Computed values

At the r2SCAN with HSE06 band edges level, the point defect H_i in monoclinic gallium sesquioxide shows a transition level below conduction band (+1/0) of 0.03 eV.